DFT results

- AlHTe [P2<sub>1</sub>2<sub>1</sub>2<sub>1</sub>]: r²SCAN+rVV10 cell volume V 242.4 Å³, number of formula units Z 4
- LiCo<sub>6</sub>P<sub>4</sub> [P-6m2]: PET-OMat-S (machine-learned potential) cell volume V (11 atoms) 123.1 Å³, volume per atom 11.19 Å³
- Pt<sub>4</sub>Si<sub>7</sub> [P6<sub>3</sub>/mmc]: r2SCAN cell volume V (22 atoms) 350.9 Å³, volume per atom 15.95 Å³
- TiCo<sub>2</sub>Al<sub>2</sub> [I4/mmm]: HSE06 (remark: doubtful: it relaxed to a cell whose proportions differ from the given one's by over 8%) cell volume V 139.1 Å³, number of formula units Z 2
- MgZnGeSeS<sub>3</sub> [P1]: r2SCAN cell volume V (Z = 1) 158.4 Å³, volume per atom 22.63 Å³
- TiC [P6<sub>3</sub>mc]: PBEsol cell volume V (32 atoms) 351.4 Å³, volume per atom 10.98 Å³
- Hg2BiBr [P3m1]: MACE-MPA-0 (machine-learned potential) cell volume V 134.6 Å³, number of formula units Z 1, volume per atom 33.66 Å³
- half-Heusler LiInSn [F-43m]: optB88-vdW cell volume V (Z = 4) 322.5 Å³
- CaPb<sub>2</sub>Br<sub>6</sub> [C2/m]: vdW-DF-C09 cell volume V (Z = 2) 568.6 Å³
- TlPbMn<sub>2</sub>SeBr<sub>5</sub> [P2<sub>1</sub>/m]: r²SCAN+U+rVV10 cell volume V (Z = 2) 554.8 Å³
- RbBiGeS<sub>4</sub> [P2<sub>1</sub>/c]: BLYP (remark: it relaxed far from the starting structure) cell volume V (Z = 4) 967.7 Å³
- Hg<sub>2</sub>MgZn<sub>3</sub>SSe<sub>5</sub> [Cm]: PET-OMAD-S (machine-learned potential) cell volume V (24 atoms) 585.7 Å³, volume per atom 24.40 Å³
- Y<sub>15</sub>Ag<sub>16</sub>BiSe<sub>32</sub> [P1]: HSE06 cell volume V (Z = 1) 1610 Å³
- Ta(TeO3)2Cl [P-1]: r²SCAN+rVV10 cell volume V (Z = 2) 328.2 Å³
- BaAl<sub>2</sub>Zr<sub>2</sub>O<sub>8</sub> [P-3]: SevenNet-l3i5 (machine-learned potential) cell volume V 239.1 Å³, number of formula units Z 1
- Sr<sub>2</sub>TiNbO<sub>6</sub> [P4/mmm]: SevenNet-0 (machine-learned potential) cell volume V 130.2 Å³, number of atoms in the cell 10, volume per atom 13.02 Å³
- ordered Mg<sub>0.25</sub>Cd<sub>0.75</sub>Te [Pm-3m]: PBEsol cell volume V (8 atoms) 214.2 Å³
- AgTeCl<sub>3</sub>F<sub>3</sub> [Fmm2]: PET-MAD-S 1.6 (machine-learned potential) cell volume V 815.8 Å³, number of formula units Z 4
- BeInGeN<sub>3</sub> [Cc]: r2SCAN cell volume V 264.5 Å³, number of formula units Z 4
- LuAgSi [P-62m]: r2SCAN cell volume V (Z = 3) 169.7 Å³
- Li2NbF6 [P-31m]: PET-MAD-S 1.6 (machine-learned potential) cell volume V 95.79 Å³, number of atoms in the cell 9
- GaB3P2Sb2 [Amm2]: PET-OMAD-S (machine-learned potential) cell volume V (16 atoms) 263.3 Å³
- PtPb4 [Ccce]: PBEsol cell volume V (20 atoms) 536.6 Å³
- MgCd<sub>2</sub>Ir<sub>2</sub>Ag [I4mm]: PBEsol cell volume V 392.5 Å³, number of formula units Z 4
- zinc-blende CdS [F-43m]: r2SCAN cell volume V 203.6 Å³, number of atoms in the cell 8
- CoCu<sub>2</sub> [P-3m1]: r2SCAN cell volume V 67.20 Å³, number of atoms in the cell 6
- Sc<sub>2</sub>Mn<sub>2</sub>Co<sub>15</sub> [R-3m]: r2SCAN cell volume V (hexagonal axes, 57 atoms) 705.1 Å³
- cubic perovskite CsHgF3 [Pm-3m]: PET-MAD-S 1.6+D3(BJ) (machine-learned potential) cell volume V (Z = 1) 95.47 Å³
- Sc<sub>3</sub>Ni<sub>3</sub>GaSi<sub>2</sub> [P-62m]: r2SCAN cell volume V 134.4 Å³, number of formula units Z 1, volume per atom 14.93 Å³
- EuSe2 [I4/mcm]: HSE06 cell volume V (12 atoms) 324.0 Å³, volume per atom 27.00 Å³
- MnFe<sub>2</sub>PtNi<sub>2</sub> [C2/m]: r2SCAN cell volume V (12 atoms) 150.7 Å³
- C12H8Br2CuN4Se2 [P-1]: r²SCAN+rVV10 cell volume V 726.2 Å³, number of formula units Z 2, volume per atom 12.52 Å³